Within HSE06 hybrid DFT, Sn3HfS3Se5 in P3m1, #156 (-2% isotropic strain within the (0001) plane) is found to have an onset of strong absorption (10 per μm) of 2.405 eV, a reflectance at 589 nm of 30.21 %, a refractive index at 589 nm of 3.437, an extinction coefficient at 589 nm of 0.116, a refractive index at 193 nm of 2.465 and an extinction coefficient at 193 nm of 2.304.
Within mBJ, Sn3P4 in P-43m, #215 (-0.8% isotropic strain within the (111) plane) is found to have an onset of strong absorption (10 per μm) of 1.931 eV, a reflectance at 589 nm of 39.12 %, a refractive index at 589 nm of 4.220, an extinction coefficient at 589 nm of 0.693, a refractive index at 193 nm of 1.327 and an extinction coefficient at 193 nm of 2.556.
BeMnS2 in I-42d, #122 was studied in HSE06 hybrid DFT, where its onset of strong absorption (10 per μm) equals 4.321 eV, its reflectance at 589 nm equals 16.02 %, its refractive index at 589 nm equals 2.334, its extinction coefficient at 589 nm equals 0.000, its refractive index at 193 nm equals 2.813 and its extinction coefficient at 193 nm equals 0.698.
chalcopyrite CuBSe2 in I-42d, #122 was studied in evGW0@PBEsol, where its onset of strong absorption (10 per μm) equals 3.097 eV, its reflectance at 589 nm equals 27.08 %, its refractive index at 589 nm equals 3.170, its extinction coefficient at 589 nm equals 0.000, its refractive index at 193 nm equals 2.695 and its extinction coefficient at 193 nm equals 1.532.
NaCuAl2O4 in R-3m, #166 ((1,1) superlattice) was studied in LAK, where its onset of strong absorption (10 per μm) equals 3.361 eV, its reflectance at 589 nm equals 10.31 %, its refractive index at 589 nm equals 1.946, its extinction coefficient at 589 nm equals 0.003, its refractive index at 193 nm equals 1.727 and its extinction coefficient at 193 nm equals 0.337.
Within HSE06 hybrid DFT, CsSrBi in P4/nmm, #129 (at 1 gigapascals) is found to have an onset of strong absorption (10 per μm) of 2.339 eV, a reflectance at 589 nm of 26.91 %, a refractive index at 589 nm of 3.144, an extinction coefficient at 589 nm of 0.182, a refractive index at 193 nm of 1.110 and an extinction coefficient at 193 nm of 1.195.
Experiment gives KCN (cubic, Fm-3m) at ambient pressure a refractive index of 1.41 (at 589 nm). KCN in Cc (at 1.5 GPa) was studied in mTASK, where its onset of strong absorption (10 per μm) equals 8.349 eV, its reflectance at 589 nm equals 3.176 %, its refractive index at 589 nm equals 1.434, its extinction coefficient at 589 nm equals 0.000, its refractive index at 193 nm equals 1.562 and its extinction coefficient at 193 nm equals 0.000.
Within mBJ, antifluorite Mg2C is found to have an onset of strong absorption (10 per μm) of 2.985 eV, a reflectance at 589 nm of 24.02 %, a refractive index at 589 nm of 2.923, an extinction coefficient at 589 nm of 0.001, a refractive index at 193 nm of 2.452 and an extinction coefficient at 193 nm of 1.685.
Within r2SCAN meta-GGA, Ga2AlN2P in Imm2, #44 (+1% isotropic strain within the (010) plane) is found to have an onset of strong absorption (10 per μm) of 3.293 eV, a reflectance at 589 nm of 23.29 %, a refractive index at 589 nm of 2.864, an extinction coefficient at 589 nm of 0.075, a refractive index at 193 nm of 2.674 and an extinction coefficient at 193 nm of 1.888.
Sr2OTe in P4/nmm, #129 was studied in r2SCAN meta-GGA, where its onset of strong absorption (10 per μm) equals 3.483 eV, its reflectance at 589 nm equals 16.66 %, its refractive index at 589 nm equals 2.380, its extinction coefficient at 589 nm equals 0.000, its refractive index at 193 nm equals 1.876 and its extinction coefficient at 193 nm equals 1.669.
Cd4Hf3SnO12 in P-1, #2 (ε_[001] = +1.5%, uniaxial) was studied in HSE06 hybrid DFT, where its onset of strong absorption (10 per μm) equals 4.927 eV, its reflectance at 589 nm equals 11.96 %, its refractive index at 589 nm equals 2.057, its extinction coefficient at 589 nm equals 0.000, its refractive index at 193 nm equals 2.546 and its extinction coefficient at 193 nm equals 0.454.
FeO4 in C2/c, #15 (at 1.5 gigapascals) was studied in HLE17, where its onset of strong absorption (10 per μm) equals 1.204 eV, its reflectance at 589 nm equals 15.33 %, its refractive index at 589 nm equals 1.442, its extinction coefficient at 589 nm equals 0.921, its refractive index at 193 nm equals 0.219 and its extinction coefficient at 193 nm equals 1.763.
Within HSE06 hybrid DFT, InAl4As4Sb in I-4m2 (at 4 GPa) is found to have an onset of strong absorption (10 per μm) of 3.070 eV, a reflectance at 589 nm of 28.38 %, a refractive index at 589 nm of 3.280, an extinction coefficient at 589 nm of 0.044, a refractive index at 193 nm of 1.684 and an extinction coefficient at 193 nm of 2.807.
BeNa2GeS4 in I-4 was studied in DFT (PBEsol), where its onset of strong absorption (10 per μm) equals 3.352 eV, its reflectance at 589 nm equals 19.13 %, its refractive index at 589 nm equals 2.555, its extinction coefficient at 589 nm equals 0.000, its refractive index at 193 nm equals 2.469 and its extinction coefficient at 193 nm equals 2.015.
MgAl2SnO6 in P-3m1, #164 (at 6 gigapascals) was studied in r²SCANh, where its onset of strong absorption (10 per μm) equals 6.368 eV, its reflectance at 589 nm equals 8.025 %, its refractive index at 589 nm equals 1.788, its extinction coefficient at 589 nm equals 0.050, its refractive index at 193 nm equals 1.955 and its extinction coefficient at 193 nm equals 0.160.
Within DFT (PBEsol), ordered In0.5Al0.25Ga0.25S in P1, #1 (keeping the In2AlGaSe4 lattice) is found to have an onset of strong absorption (10 per μm) of 1.738 eV, a reflectance at 589 nm of 31.04 %, a refractive index at 589 nm of 3.379, an extinction coefficient at 589 nm of 0.652, a refractive index at 193 nm of 1.702 and an extinction coefficient at 193 nm of 1.718.
AgAlO2 in P63/mmc, #194 (+2.4% isotropic strain within the (11-20) plane) was studied in DFT-LDA, where its onset of strong absorption (10 per μm) equals 2.815 eV, its reflectance at 589 nm equals 21.89 %, its refractive index at 589 nm equals 2.758, its extinction coefficient at 589 nm equals 0.000, its refractive index at 193 nm equals 0.926 and its extinction coefficient at 193 nm equals 0.761.
Ge2SiN4 in I-42d was studied in DFT (PBEsol), where its onset of strong absorption (10 per μm) equals 4.344 eV, its reflectance at 589 nm equals 17.47 %, its refractive index at 589 nm equals 2.436, its extinction coefficient at 589 nm equals 0.000, its refractive index at 193 nm equals 2.846 and its extinction coefficient at 193 nm equals 1.088.
Within HSE06 hybrid DFT, B4P2AsSb in P3m1, #156 is found to have an onset of strong absorption (10 per μm) of 3.766 eV, a reflectance at 589 nm of 26.69 %, a refractive index at 589 nm of 3.137, an extinction coefficient at 589 nm of 0.005, a refractive index at 193 nm of 3.478 and an extinction coefficient at 193 nm of 3.816.
Within DFT-LDA, FeSi-type RuGe (uniaxially strained by +1.5% along [001], zero transverse strain) is found to have an onset of strong absorption (10 per μm) of 0.301 eV, a reflectance at 589 nm of 54.67 %, a refractive index at 589 nm of 4.447, an extinction coefficient at 589 nm of 3.094, a refractive index at 193 nm of 2.412 and an extinction coefficient at 193 nm of 3.021.
As measured, As2S3 (amorphous) has a refractive index of 2.4 (infrared). anorpiment (As2S3) in P-1 was studied in rev-vdW-DF2, where its onset of strong absorption (10 per μm) equals 2.286 eV, its reflectance at 589 nm equals 33.07 %, its refractive index at 589 nm equals 3.694, its extinction coefficient at 589 nm equals 0.208, its refractive index at 193 nm equals 1.523 and its extinction coefficient at 193 nm equals 1.877.
Ca2CdZnSe4 in Amm2 was studied in r2SCAN meta-GGA, where its onset of strong absorption (10 per μm) equals 3.270 eV, its reflectance at 589 nm equals 19.05 %, its refractive index at 589 nm equals 2.549, its extinction coefficient at 589 nm equals 0.016, its refractive index at 193 nm equals 1.757 and its extinction coefficient at 193 nm equals 1.361.
PbMgSe2 in Pmc21 (on the lattice of PbCdSe2) was studied in HSE06 hybrid DFT, where its onset of strong absorption (10 per μm) equals 3.298 eV, its reflectance at 589 nm equals 18.97 %, its refractive index at 589 nm equals 2.543, its extinction coefficient at 589 nm equals 0.000, its refractive index at 193 nm equals 1.797 and its extinction coefficient at 193 nm equals 1.610.
MgZnHfO4 in Cm, #8 was studied in r2SCAN meta-GGA, where its onset of strong absorption (10 per μm) equals 5.307 eV, its reflectance at 589 nm equals 9.691 %, its refractive index at 589 nm equals 1.904, its extinction coefficient at 589 nm equals 0.000 and its extinction coefficient at 193 nm equals 0.696.
K2NiF4-type Ca2GeO4 in I4/mmm (+1.5% biaxial strain in the (100) plane) was studied in HSE06 hybrid DFT, where its onset of strong absorption (10 per μm) equals 6.311 eV, its reflectance at 589 nm equals 8.673 %, its refractive index at 589 nm equals 1.835, its extinction coefficient at 589 nm equals 0.000, its refractive index at 193 nm equals 2.197 and its extinction coefficient at 193 nm equals 0.174.